Computed values

Within DFT (r2SCAN), triclinic sodium rhodium niobium oxide NaRh₂NbO₆ (space group P1) is found to have a theoretical density of 6.20 g/cm^3, a decomposition energy ΔE_d (compound minus competing phases) of 47 meV/atom, a cohesive energy of 5.31 eV per atom and an electronic DOS g(E_F) of 0.05 per eV per atom. tetragonal potassium strontium bismuth fluoride KSr₂BiF₈ (space group I4/mmm) was studied in DFT (r2SCAN), where its electron density-of-states effective mass equals 5.9 m_0, its conduction-band effective DOS at room temperature equals 3.6e+20 cm⁻³, its energy separation between the two lowest conduction bands equals 0.44 eV, its m_h equals 5.2 m_0, its m_dh* equals 8.0 m_0 and its valence band effective density of states N_v at room temperature equals 5.6e+20 cm⁻³. Sr4InS5 (space group I4) was studied in r2SCAN+rVV10, where its unscreened Drude plasma energy equals 1.53 eV, its minimum unscreened ħω_p over polarizations equals 0.22 eV, its lowest-energy plasmon equals 1.08 eV, its threshold photon energy ħω_ib for interband absorption equals 2.10 eV, its optical transparency window width ΔE above the plasmon equals 1.02 eV and its solar absorptivity of the opaque material equals 79 %. Within DFT (r2SCAN), monoclinic rubidium neptunium vanadium oxide RbNpV₂O₈ (space group C2/m) is found to have an electron mass parallel to the a-axis of 1.2 m_0 and an effective mass of electrons along the crystallographic b axis of 1.3 m_0. Within DFT (PBEsol), Zr2V2CN (space group P2/m) is found to have a calculated bandgap of 0.0 eV. Within DFT (r2SCAN), orthorhombic francium lanthanum fluoride FrLaF₄ (space group Pnma) is found to have a phonon contribution to the Helmholtz free energy (T = 50 K) of 34 meV/atom, a phonon contribution to the Helmholtz free energy (T = 100 K) of 30 meV/atom, a phonon contribution to the Helmholtz free energy (T = 200 K) of 11 meV/atom, a phonon contribution to the Helmholtz free energy (T = 298 K) of -18 meV/atom, a phonon contribution to the Helmholtz free energy (T = 600 K) of -150 meV/atom and a phonon contribution to the Helmholtz free energy (T = 1000 K) of -383 meV/atom. Within r2SCAN+U+rVV10, monoclinic cesium potassium manganese chloride CsKMnCl₄ (space group P2₁/m) is found to have an electric field gradient V_zz at Cs of -3.47 ×10²¹ V/m², an electric field gradient asymmetry η at the cesium nucleus of 0.98, an absolute value of eQV_zz/h at the cesium nucleus of 0.288 MHz, a highest zero-field quadrupole resonance frequency of the Cs nuclei of 0.055 MHz, an electric field gradient V_zz at K of -1.38 ×10²¹ V/m² and an electric field gradient asymmetry η at the potassium nucleus of 0.72. Within r2SCAN+rVV10, C6H4N6O8Pb3 (space group C2/c) is found to have a ⟨V_Bader⟩(Pb) of 22.9 Å³, a ⟨V_Bader⟩(C) of 3.8 Å³, a ⟨V_Bader⟩(O) of 15.0 Å³, a ⟨V_Bader⟩(N) of 12.8 Å³ and a ⟨V_Bader⟩(H) of 2.2 Å³. pyroxene-type BiGaO₃ (001) covered by cubic Cu₃TaSe₄ (110) was studied in r2SCAN+rVV10 with HSE06 band edges, where its VBO (Cu₃TaSe₄ − BiGaO₃) equals 1.85 eV and its CBO (Cu₃TaSe₄ − BiGaO₃) equals 1.30 eV. Within r2SCAN+U, monoclinic hafnium vanadium oxide HfVO₄ (space group P2/c) is found to have an RMS atomic displacement (O, a axis, 298 K) of 0.068 Å, an rms vibrational amplitude of O in the b direction at 298 K of 0.068 Å and an rms displacement of O along c at 298 K of 0.069 Å. Within r2SCAN+rVV10, triclinic Ac₆CrSi₂S₁₄ (space group P1) is found to have an E_above_hull of 0.0 meV/atom, a cohesive energy of 5.48 eV per atom, a theoretical density of 5.54 g/cm^3 and a formation enthalpy with spin-orbit coupling of -2.021 eV per atom. Within hybrid DFT (HSE06), orthorhombic TiGe₇O₁₆ (space group Cmmm) (temperature: 300) is found to have a BTE-predicted c-direction phonon thermal conductivity κ_ph at room temperature in HSE06 of 32.41 W/(m K). Within DFT (r2SCAN), tetragonal Ag₂MgSiS₄ (space group I4̄) is found to have a Fröhlich α (electrons) of 0.588, an electron polaron stabilization energy of 24 meV, an electron effective mass including polaronic renormalisation of 0.28 m_0, a Fröhlich polaron coupling constant for holes of 1.28, a hole polaron binding energy of 52 meV and a m_pol (holes) of 1.5 m_0. Within DFT (r2SCAN), Na substituting for Si (Na_Si) in trigonal cobalt aluminum silicide Co₂AlSi₂ (space group P3̄m1) (with 16.7% sodium) is found to have a DOS near E_F (about ±0.4 eV) of 0.547 states/eV per atom. TlCd3(CO3)4 (space group R32) was studied in DFT (r2SCAN), where its formation energy equals -1.4 eV per atom. cubic tungsten iron silicide WFeSi (space group F4̄3m) (calculated at 600 K) was studied in DFT (r2SCAN), where its cubic force at classical thermal amplitudes (% of harmonic) equals 13, its percentage share of four-phonon interactions in the scattering of heat-conducting phonons equals 3 and its 100 × κ_C/(κ_P + κ_C) equals 1. trigonal SrFeIO₆ (space group P312) was studied in hybrid DFT (HSE06), where its calculated bandgap equals 3.4 eV. Within DFT (r2SCAN), matlockite-type calcium chloride fluoride (calculated at 600 K) is found to have a phonon frequency at 50% of cumulative κ_lat (grain size 100 nm) of 109 1/cm and a phonon frequency at 90% of cumulative κ_lat (grain size 100 nm) of 276 1/cm. triclinic titanium vanadium sulfide Ti₂VS₆ (space group P1̄) was studied in r2SCAN+rVV10, where its electric field gradient V_zz at V equals -4.41 ×10²¹ V/m², its electric field gradient asymmetry η at the vanadium nucleus equals 0.25, its absolute value of eQV_zz/h at the vanadium nucleus equals 5.54 MHz and its highest zero-field quadrupole resonance frequency of the V nuclei equals 1.18 MHz. Within PET-MAD-S 1.6 (machine-learned potential), rhombohedral lanthanum yttrium oxide (space group R3̄) is found to have a mean atomic volume of 16 Å3/atom. Within DFT (r2SCAN), orthorhombic RbOH·H₂O (space group Cmc2₁) is found to have a highest LO frequency of the IR-active modes of 3705 1/cm. Within DFT (PBEsol), YPd2AgGa2 (space group P-3m1) is found to have a mean atomic volume of 17 Å3/atom. Within r2SCAN+rVV10, triclinic C₁₅H₂₀ClNO₃ (space group P1̄) is found to have an electron density-of-states effective mass of 7.8 m_0, a conduction-band effective DOS at room temperature of 5.5e+20 cm⁻³, an energy separation between the two lowest conduction bands of 0.09 eV, a m_h of 25 m_0, a m_dh* of 12 m_0 and a valence band effective density of states N_v at room temperature of 1e+21 cm⁻³. layered LiRhO₂ was studied in DFT (r2SCAN), where its modulus of rigidity equals 57 GPa and its modulus of elasticity in tension equals 151 GPa. monoclinic lutetium tungstate (space group C2/c) was studied in DFT (r2SCAN), where its static relative permittivity equals 11. La7FeBr12 (space group R-3) was studied in r2SCAN+rVV10, where its E_above_hull equals 44 meV/atom, its cohesive energy equals 4.46 eV per atom and its theoretical density equals 4.82 g/cm^3. Within r2SCAN with HSE06 band edges, La substituting for Ba (La_Ba) in β-barium hexafluorozirconate (remark: further charges may be stable) is found to have a number of unpaired electrons in the +1 charge state of 0.00 and a number of unpaired electrons in the 0 charge state of 1. monoclinic Ca₂Pd₂In₃ intermetallic (space group C2/m) was studied in DFT (r2SCAN), where its interband part of Im ε(ω) at a photon energy of 3 eV equals 8.2 and its interband part of Im ε(ω) at a photon energy of 5 eV equals 5.1. monoclinic rubidium lithium beryllium hydride RbLiBeH₄ (space group P2₁/m) was studied in hybrid DFT (HSE06), where its calculated direct band gap equals 6.08 eV and its calculated energy gap including spin-orbit interaction equals 5.99 eV. Within DFT (PBEsol), trigonal PtNiCuAl₃ intermetallic (space group P3m1) (-1.2% strain applied along the [11̄00] axis) is found to have a mean atomic volume of 13 Å3/atom. Within r2SCAN+rVV10, monoclinic thallium strontium neptunium bromide Tl₂SrNpBr₈ (space group P2/m) is found to have a magnetic moment per atom of 0.2 μB per atom. A Ga monovacancy (V_Ga) in orthorhombic strontium gallium aluminum selenide Sr₂GaAlSe₅ (space group Cmc2₁) was studied in r2SCAN+rVV10 with HSE06 band edges (remark: further charges may be stable), where its zero-phonon line energy E_ZPL for capture of an electron by the defect with charge +1 equals 1.24 eV, its Franck–Condon relaxation energy on electron trapping by the +1 charge state equals 0.88 eV, its average phonon energy ⟨ħω⟩ for electron trapping at a defect of charge +1 equals 18 meV, its HR factor S, lower limit (e⁻ capture, charge state +1) equals 47.9 and its configuration-coordinate crossing-point barrier for electron capture by the +1 charge state equals 0.04 eV.